ScHfIr2, (100) thin film, ~9 Å thick ({110} of the parent cubic lattice), outermost Ir replaced by Rh by r2SCAN meta-GGA (remark: doubtful) → average DOS within approximately ±0.2 eV of the Fermi level 0.578 states/eV per atom
CaMg2Ga6 (space group No. 191) by r2SCAN meta-GGA → main component Vzz of the EFG tensor at Ca 0.65 ×10²¹ V/m², (Vxx − Vyy)/Vzz at the Ca site 0.00, magnitude of the Ca quadrupole coupling constant 0.639 MHz, highest Ca NQR frequency 0.137 MHz, main component Vzz of the EFG tensor at Mg 0.28 ×10²¹ V/m², (Vxx − Vyy)/Vzz at the Mg site 0.00
Fe-langasite Sr3Fe3SbSi2O14 by r2SCAN+U → average phonon frequency of the Sr atoms 126 cm^-1, average phonon frequency of the Fe atoms 271 cm^-1, average phonon frequency of the Sb atoms 235 cm^-1, average phonon frequency of the Si atoms 578 cm^-1, average phonon frequency of the O atoms 454 cm^-1
copper(II) metaphosphate (space group No. 15) by r2SCAN meta-GGA → mean Bader effective charge QB of Cu 1.37 e, mean Bader effective charge QB of P 3.89 e, mean Bader effective charge QB of O -1.52 e
Ti2CrNi (space group No. 123) by r2SCAN meta-GGA → formation energy per atom -0.2 eV per atom
LaTlS2 (space group No. 166) by PET-MAD-S 1.6 (machine-learned potential) → frequency of the lowest Γ-point optical mode (negative values denote imaginary frequencies) 38.54 cm^-1, mean phonon thermal conductivity κph at a temperature of 300 K 1.180 W m-1 K-1, phonon thermal conductivity κph in the plane normal to c at 300 K 1.386 W m-1 K-1, lattice thermal conductivity in the c direction at 300 K 0.769 W m-1 K-1, directionally averaged lattice thermal conductivity at 300 K without isotope scattering 1.184 W m-1 K-1
Ti3Os (space group Immm) by DFT-LDA → average DOS within approximately ±0.2 eV of the Fermi level 1.133 states/eV per atom, Fermi-surface average of vF 2.645 10⁵ m/s
HfNi2B4 (space group No. 71) by r2SCAN meta-GGA → bulk modulus B0 250 GPa
Sr2CaAg2 (space group No. 127) by r2SCAN meta-GGA → Ag 4d electron count per atom (filled states) 9.9, mean energy of the filled silver 4d states measured from the Fermi level -4.99 eV
wurtzite aluminum nitride, Mg–Zn defect pair (MgAl–ZnAl) by r2SCAN meta-GGA → energy of the lowest-lying structure found with net charge -2 and pair distance 4.37 Å, referenced to the closest pair -0.27 eV
La3Y5O12 (space group No. 1) by r2SCAN meta-GGA (remark: signs depend on the cell's orientation) → d23 coefficient for second-harmonic generation 0.47 pm/V, d22 coefficient for second-harmonic generation -0.38 pm/V, d11 coefficient for second-harmonic generation -0.32 pm/V, d13 coefficient for second-harmonic generation 0.24 pm/V, d12 coefficient for second-harmonic generation 0.18 pm/V, d14 coefficient for second-harmonic generation 0.07 pm/V
Al4PAsSb2 (space group No. 160) by r2SCAN meta-GGA → frequency of the lowest Γ-point optical mode (negative values denote imaginary frequencies) 47.50 cm^-1
ZrPdAuGa (space group No. 216) by r2SCAN meta-GGA → bare intraband plasma frequency ħω_p 5.09 eV, energy of the lowest-lying plasmon 13.41 eV, quasi-static Q_LSPR (−ε1/ε2) at 633 nm 0.21, αs (opaque sample) 45 %, T_lum (film thickness 10 nm) 30 %, interband ε2 averaged over 800–2500 nm 23
GdFeO3-type lanthanum vanadite by r2SCAN+U → bulk modulus B0 177 GPa
MgHf3Rh4 (space group No. 166) by r2SCAN meta-GGA (remark: elastically unstable) → elastic modulus c11 240 GPa, elastic modulus c12 165 GPa, elastic modulus c13 128 GPa, elastic modulus c33 274 GPa, elastic modulus c44 0.6 GPa, elastic modulus c14 -41.1 GPa
Ti3SnC (space group No. 63) by r2SCAN meta-GGA → Fermi-level DOS projected onto Ti 3d orbitals (per eV per Ti atom) 0.80, Fermi-level DOS projected onto Sn 5s orbitals (per eV per Sn atom) 0.009, Fermi-level DOS projected onto Sn 5p orbitals (per eV per Sn atom) 0.11, Fermi-level DOS projected onto C 2p orbitals (per eV per C atom) 0.040